* amorphous Al46Si34La20 oxide: HSE (remark: a learned potential made the glass) theoretical bandgap energy with band tails included 5.601 eV
* melt-quenched amorphous Mg$_{0.49}$Si$_{0.45}$Ti$_{0.06}$O$_{0.936}$N$_{0.382}$: HSE (remark: a learned potential made the glass) theoretical bandgap energy with band tails included 4.000 eV
* amorphous Si49La42Ti9 oxynitride with 36% N: r²SCAN (remark: a learned potential made the glass) theoretical bandgap energy with band tails included 2.557 eV
* amorphous Si68La26Ti6 oxynitride with 33% N: HSE (remark: a learned potential made the glass) theoretical bandgap energy with band tails included 3.563 eV